{"compound": "In2SnO5", "space_group": "Cmcm", "system": "ion: O, by: vacancy, directions: 3", "method": "HSE06 (on a learned potential's structures, which DFT didn't relax again where its forces were small, with any size correction from that potential's own relaxations, and in HSE06's lattice)", "remark": "here with no correction for the supercell's size", "O vacancy migration barrier for 3D diffusion (HSE06) [eV]": 1.68}
{"compound": "RbAuH3", "space_group": "I4/mmm", "method": "HSE06", "calculated minimum direct band gap [eV]": 3.16, "calculated E_gap with SO coupling [eV]": 3.10, "calculated minimum direct band gap with spin-orbit coupling [eV]": 3.11}
{"compound": "Fe6GaSb3", "space_group": "P6_3/m", "method": "r2SCAN", "shear elastic modulus [GPa]": 34, "Young's modulus [GPa]": 89}
{"compound": "ZrSnO4", "space_group": "I-4m2", "method": "r2SCAN", "ΔE_hull [meV/atom]": 86, "E_coh [eV/atom]": 6.11, "density [g/cm3]": 5.39, "E_form (SOC) [eV/atom]": -2.716}
{"compound": "Ba3RaF8", "space_group": "Pm-3m", "method": "PBEsol", "ε(0)": 8.5}
{"compound": "RbH3", "space_group": "R3m", "method": "r2SCAN", "ΔH_f [eV/atom]": -0.08}
{"compound": "Ga2(SeO3)3", "space_group": "P63/m", "system": "at 600 K", "method": "r2SCAN", "frequency at 50% cumulative lattice thermal conductivity [1/cm]": 41, "frequency at 90% cumulative lattice thermal conductivity [1/cm]": 121}
{"compound": "InGaZnO4", "space_group": "P2/m", "system": "Ga on Zn's site next to Li on Zn's site, an ordered alloy", "method": "r2SCAN", "binding energy of the complex (energy cost of separating the pair) for Ga_Zn⁺ + Li_Zn⁻ -> (Ga_Zn-Li_Zn)⁰ [eV]": 0.45}
{"compound": "Ta5W", "space_group": "Cmmm", "system": "(010) surface, 13.9 Å film", "method": "r2SCAN", "E_surf [J m⁻²]": 2.63}
{"compound": "Ba2PdZn3Ga4", "space_group": "P-4m2", "method": "r2SCAN", "Drude plasma energy ħΩ_p [eV]": 4.44, "rms Fermi velocity ⟨v_F²⟩^(1/2) [×10⁵ m/s]": 6.28, "ρ_0λ product [×10⁻¹⁶ Ω m²]": 16.7, "lowest plasma frequency ω_p [eV]": 3.05, "plasma frequency along the direction where it is highest [eV]": 4.99, "resistivity–mean free path product along the best axis [×10⁻¹⁶ Ω m²]": 13.2}
{"compound": "MnFe2Co3", "space_group": "P4/mmm", "method": "r2SCAN, harmonic", "highest r2SCAN phonon frequency [1/cm]": 329, "lowest cell-doubling phonon frequency (r2SCAN, negative if imaginary) [1/cm]": 84, "ω_upper/ω_lower of the lowest phonon gap (r2SCAN, 1 if none)": 1, "harmonic vibrational heat capacity per unit volume at 298 K calculated with r2SCAN [MJ/(m³·K)]": 3.219}
{"compound": "β-cristobalite SiO2", "space_group": "I-42d", "system": "Bi substituting for Si, 12.5% Bi", "method": "WC", "cell spin magnetic moment [Bohr magnetons]": 1, "maximum spin magnetic moment on a single atom [Bohr magnetons]": 0.143}
{"compound": "PdCuBr6", "space_group": "C2/m", "system": "sheet, 1 layer", "method": "r2SCAN+D3(BJ)", "cleavage energy E_cl [J m⁻²]": 0.25}
{"compound": "γ-GdH3 (10-11)", "system": "outermost layer 2 H, subsurface H and Gd, from the bulk band edges", "method": "r2SCAN", "valence band maximum below the vacuum level [eV]": 4.27}
{"compound": "AuAlS2", "space_group": "P42/m", "method": "rev-vdW-DF2", "lowest zone-center optical phonon frequency (negative if imaginary) [1/cm]": 46.22}
{"compound": "Be2C", "space_group": "Fm-3m", "system": "Cu on Be's site, in the growth that favours it most", "method": "r2SCAN with HSE06 band edges", "E_form at the VBM (q = 0) [eV]": 3.23, "E_form at the VBM (q = -1) [eV]": 3.28}